First-principles data

[r²SCAN] BaZnSnS4 (space group Fdd2): calculated density = 3.93 g/cm3, energy relative to competing phases = -12 meV per atom, cohesive energy of the solid = 3.90 eV atom⁻¹; vs lab value: density = 4.019 g/cm³ (orthorhombic, calculated from X-ray cell)
[r²SCAN+rVV10] SbTe2 (space group P-3m1, No. 164) (remark: elastically unstable): calculated density = 6.56 g/cm3
[r²SCAN] AlAs2Ge2LiSi5 (space group C2/m, No. 12): calculated density = 3.32 g/cm3, energy relative to competing phases = 46 meV per atom, cohesive energy of the solid = 4.01 eV atom⁻¹
[r²SCAN+rVV10] melt-quenched amorphous Hf-Al-Sc-O-N (cation ratio Hf:Al:Sc = 60:25:15, N/(N+O) = 0.5) (remark: a learned potential made the glass): mass density (ρ) = 7.73 g/cm3
[r²SCAN+rVV10] Ca2Cl2Te5Y4 (space group R-3m, No. 166): calculated density = 5.11 g/cm3, energy relative to competing phases = 37 meV per atom, cohesive energy of the solid = 4.72 eV atom⁻¹, density of states at the Fermi level = 0.32 per eV per atom
[r²SCAN] AgZn2Zr3 (space group P4mm, No. 99): calculated density = 7.413 g/cm3, average distance from each atom to its closest neighbor = 2.835 angstrom, lattice constant a = 3.175 angstrom, unit cell dimension c = 11.39 angstrom, average nearest-neighbor distance at the 14-coordinate Ag site = 3.069 angstrom
[r²SCAN] a-Ni–Zn (57 at.% Ni and 43 at.% Zn) (remark: a learned potential made the glass): mass density (ρ) = 8.622 g/cm3, mean coordination = 12.076, mean bond length ⟨d⟩ = 2.537 angstrom, E_form = -0.058 eV atom⁻¹
[r²SCAN+rVV10] melt-quenched amorphous SiAlPOx (Si:Al:P = 51:38:11) (remark: a learned potential made the glass): mass density (ρ) = 2.53 g/cm3
[r²SCAN] Au9MgPdSc4 (space group I4, No. 79): calculated density = 12.78 g/cm3, energy relative to competing phases = 24 meV per atom, cohesive energy of the solid = 4.31 eV atom⁻¹, density of states at the Fermi level = 0.41 per eV per atom
[r²SCAN] Bi2CaSe3Te (space group R3m, No. 160): calculated density = 6.35 g/cm3, energy relative to competing phases = 21 meV per atom, cohesive energy of the solid = 3.28 eV atom⁻¹
[r²SCAN] GeRe3 (space group R-3c, No. 167): calculated density = 17.21 g/cm3, cohesive energy of the solid = 6.33 eV atom⁻¹, density of states at the Fermi level = 0.604 per eV per atom
[r²SCAN+rVV10] amorphous Ge15Se77Te8 (remark: a learned potential made the glass): mass density (ρ) = 4.372 g/cm3, Young's modulus E = 14.414 GPa, mean coordination = 2.327, mean bond length ⟨d⟩ = 2.407 angstrom, E_form = -0.044 eV atom⁻¹
[r²SCAN+rVV10] MnRu2Se5 (space group C2/m, No. 12): calculated density = 6.77 g/cm3, energy relative to competing phases = 233 meV per atom, cohesive energy of the solid = 4.21 eV atom⁻¹, density of states at the Fermi level = 0.11 per eV per atom
[r²SCAN+rVV10] zinc-blende indium bismuthide: calculated density = 7.10 g/cm3, cohesive energy of the solid = 2.64 eV atom⁻¹, density of states at the Fermi level = 0.022 per eV per atom
[a learned potential] melt-quenched amorphous SiAlMgOx (Si:Al:Mg = 71:21:8): mass density (ρ) = 2.322 g/cm3, number density n = 69.574 atoms/nm³, mean cationic coordination number = 4.079
[r²SCAN] FeNi5 (space group Cmmm): calculated density = 9.01 g/cm3, energy relative to competing phases = 3 meV per atom, cohesive energy of the solid = 4.74 eV atom⁻¹, density of states at the Fermi level = 0.61 per eV per atom
[r²SCAN+rVV10] F18P6W (space group R-3, No. 148): calculated density = 3.31 g/cm3, energy relative to competing phases = -38 meV per atom, cohesive energy of the solid = 4.36 eV atom⁻¹
[r²SCAN] Hf3Ru (space group Immm, No. 71): calculated density = 13.59 g/cm3, average distance from each atom to its closest neighbor = 2.767 angstrom, lattice constant a = 3.292 angstrom, b-axis length = 4.832 angstrom, unit cell dimension c = 9.781 angstrom, average nearest-neighbor distance at the 8-coordinate Hf site = 2.995 angstrom
[r²SCAN+rVV10] amorphous Ti62Bi38 oxide (remark: a learned potential made the glass): mass density (ρ) = 6.13 g/cm3
[r²SCAN] Mg4N4Ta (space group C2, No. 5): calculated density = 5.22 g/cm3, energy relative to competing phases = 47 meV per atom, cohesive energy of the solid = 4.86 eV atom⁻¹, density of states at the Fermi level = 0.07 per eV per atom
[r²SCAN] AlGeNi2 (space group P4/mmm, No. 123): calculated density = 7.563 g/cm3, average distance from each atom to its closest neighbor = 2.495 angstrom, mean bond length at the Al site for 8-fold coordination = 2.495 angstrom, mean bond length at the Ge site for 8-fold coordination = 2.495 angstrom
[r²SCAN+rVV10] AsS3Sb (space group Pnma, No. 62): calculated density = 4.11 g/cm3, energy relative to competing phases = 36 meV per atom, cohesive energy of the solid = 3.23 eV atom⁻¹; vs lab value: AsS3Sb (getchellite, P21/c): density = 3.92 g/cm³
[r²SCAN] FeCo2Zn (space group Fm-3m): calculated density = 8.718 g/cm3, average distance from each atom to its closest neighbor = 2.455 angstrom, lattice constant a = 5.669 angstrom, average nearest-neighbor distance at the 8-coordinate Zn site = 2.455 angstrom
[r²SCAN] Nb2O4Si (space group Fd-3m, No. 227): calculated density = 6.12 g/cm3, energy relative to competing phases = 263 meV per atom, cohesive energy of the solid = 6.44 eV atom⁻¹, density of states at the Fermi level = 0.22 per eV per atom
[r²SCAN+U] Cr2O6Os (space group P4_2/mnm, No. 136): calculated density = 7.08 g/cm3
[r²SCAN+rVV10] amorphous As42Te58 (remark: a learned potential made the glass): mass density (ρ) = 5.41 g/cm3
[r²SCAN] BaPbFeMoO6 (space group R3m): calculated density = 7.65 g/cm3, energy relative to competing phases = 85 meV per atom, cohesive energy of the solid = 5.34 eV atom⁻¹, density of states at the Fermi level = 0.18 per eV per atom
[r²SCAN] GeHf2N4 (space group Pnma, No. 62): calculated density = 10.52 g/cm3, energy relative to competing phases = 228 meV per atom, cohesive energy of the solid = 6.18 eV atom⁻¹
[r²SCAN] Ag2MgSiTe4 (space group I-42m, No. 121): calculated density = 5.16 g/cm3, energy relative to competing phases = 18 meV per atom, cohesive energy of the solid = 2.98 eV atom⁻¹
[r²SCAN+rVV10] BCa3O3Sb (space group P6_3/mmc, No. 194): calculated density = 3.47 g/cm3, energy relative to competing phases = -37 meV per atom, cohesive energy of the solid = 5.67 eV atom⁻¹
[r²SCAN] LaCeTiO5 (space group P21/m): calculated density = 5.56 g/cm3, energy relative to competing phases = 24 meV per atom, cohesive energy of the solid = 6.99 eV atom⁻¹
[r²SCAN] F6MgNb (space group C2/m, No. 12): calculated density = 3.32 g/cm3